DFT results

B2Se3 [R-3c]
functional: r²SCAN+rVV10
volume of the unit cell (hexagonal axes, Z = 6): 638.0 Å³

N2 V1 W1 [P6_3/mmc]
functional: MACE-MPA-0 (machine-learned potential)
volume of the unit cell (8 atoms): 75.09 Å³
volume per atom: 9.387 Å³

N5 O1 W4 [Cm]
functional: DFT-HSE06
volume of the unit cell: 219.2 Å³
number of formula units Z: 2
volume per atom: 10.96 Å³

Mn2 Ni1 [Pnma]
functional: DFT-r2SCAN
volume of the unit cell: 155.2 Å³
number of formula units Z: 4

CoNi [R-3m]
functional: MEAM (force field)
volume of the unit cell (hexagonal axes, Z = 3): 65.99 Å³

PdB [Cmcm]
functional: r²SCAN-L
remark: doubtful: it relaxed to a cell whose proportions differ from the given one's by over 8%
volume of the unit cell: 86.83 Å³
number of atoms in the cell: 8

Ag3 Cs1 F6 [Cmmm]
functional: SOGGA
volume of the unit cell (Z = 2): 343.6 Å³

Ba1 Ge2 Ni1 Ru1 [I-4m2]
functional: revTPSS
volume of the unit cell (Z = 2): 201.0 Å³

Co2 Fe3 Mn1 Pt4 [Pmm2]
functional: DFT-PBEsol
remark: doubtful
volume of the unit cell: 127.6 Å³
number of formula units Z: 1

CuAu-ordered In0.5Ga0.5Sb
functional: DFT-PBE
volume of the unit cell: 132.9 Å³
number of atoms in the cell: 4

Ag6 F14 Zn3 [P3]
functional: DFT-r2SCAN
volume of the unit cell: 306.6 Å³
number of atoms in the cell: 23
volume per atom: 13.33 Å³

O7 Ru1 Si2 [I4/m]
functional: r²SCAN+rVV10
volume of the unit cell: 544.4 Å³
number of formula units Z: 4

Nb2 Ni1 Os5 [I4/mmm]
functional: DFT-r2SCAN
volume of the unit cell: 463.7 Å³
number of atoms in the cell: 32

In8 Ir1 Yb2 [P4/mmm]
functional: DFT-r2SCAN
volume of the unit cell: 257.6 Å³
number of formula units Z: 1

Hg2 Pb1 S4 Zn1 [Pmm2]
functional: DFT-r2SCAN
volume of the unit cell: 207.6 Å³
number of atoms in the cell: 8

Fe1 I1 Sb1 [Pmn2_1]
functional: DFT-PBE
volume of the unit cell: 139.1 Å³
number of atoms in the cell: 6